Computed values

Al1 C1 N1 Si1 in Pmc2_1 | DFT (r2SCAN) | unit cell volume: 83.12 Å³ | number of atoms in the cell: 8
B4 Co4 Th1 Y1 in P4/mmm | DFT (r2SCAN) | unit cell volume: 121.7 Å³ | number of formula units Z: 1
Bi2 Er1 Ni1 in P4/nmm | DFT (r2SCAN) | unit cell volume (Z = 2): 188.4 Å³
Ca1 O6 Pb1 Ti2 in P4mm | MACE-MPA-0 (machine-learned potential) | unit cell volume (10 atoms): 137.0 Å³
Mo1 S1 Se3 V1 in P3m1 | r2SCAN+rVV10 | unit cell volume: 119.3 Å³ | number of formula units Z: 1
InSbS4 in P2/m | r2SCAN+rVV10 | unit cell volume (Z = 1): 138.1 Å³
BaYCu2Sn2 in P-3m1 | vdW-DF-cx | unit cell volume: 148.6 Å³ | number of formula units Z: 1
LiGaTeS in Pna21 | DFT (r2SCAN) | unit cell volume (Z = 4): 393.4 Å³
Cu1 Mg4 Pd3 in R-3m | DFT (r2SCAN) | unit cell volume (hexagonal axes): 375.1 Å³ | number of formula units Z: 3 | volume per atom: 15.63 Å³
K1 Li2 Se4 V1 in I-42m | hybrid DFT (HSE06) | unit cell volume (16 atoms): 415.7 Å³ | volume per atom: 25.98 Å³
Al1 As4 Ga3 in P-4m2 | GFN1-xTB (tight binding) | unit cell volume (8 atoms): 187.3 Å³
Ba2 Cu1 F14 Ti2 in C2/c | r2SCAN+U | unit cell volume (76 atoms): 1104 Å³
CdAuF5 in P-1 | DFT-PBEsol | unit cell volume (7 atoms): 115.8 Å³
Hf2SnSTeSe4 in P1 | r2SCAN+D3(BJ) (remark: doubtful: it relaxed to a cell whose proportions differ from the given one's by over 8%) | unit cell volume: 241.2 Å³ | number of formula units Z: 1
CdTiO3 in Pna21 | DFT-PBEsol | unit cell volume: 219.3 Å³ | number of atoms in the cell: 20
Cr1 Cs1 Cu1 Se2 Te1 in P2_1/m | r2SCAN+rVV10 | unit cell volume: 319.3 Å³ | number of formula units Z: 2
Nd1 Pt2 Si2 in I4/mmm | DFT-PBEsol | unit cell volume (Z = 2): 171.8 Å³ | volume per atom: 17.18 Å³
Hg1 Te1 in P6_3/mmc | PET-MAD-S 1.6 (machine-learned potential) (remark: doubtful: it relaxed to a cell whose proportions differ from the given one's by over 8%) | unit cell volume (4 atoms): 142.3 Å³ | volume per atom: 35.57 Å³
Fr2NiF6 in Fm-3m | DFT-PBEsol | unit cell volume (36 atoms): 730.3 Å³ | volume per atom: 20.29 Å³
Li2PdO2 in P-4m2 | DFT (r2SCAN) | unit cell volume: 97.90 Å³ | number of formula units Z: 2
Bi1 O6 Sb1 Zn2 in R-3 | DFT (r2SCAN) | unit cell volume (hexagonal axes, Z = 3): 394.7 Å³
Ag2GeTe2S in Cmc21 | r2SCAN+rVV10 | unit cell volume (24 atoms): 657.4 Å³
As2 Cu2 Te2 Zr3 in R-3m | DFT-PBEsol | unit cell volume (hexagonal axes, Z = 3): 545.1 Å³
Be1 S2 Se1 Zn2 in Imm2 | MACE-MPA-0 (machine-learned potential) | unit cell volume: 230.9 Å³ | number of formula units Z: 2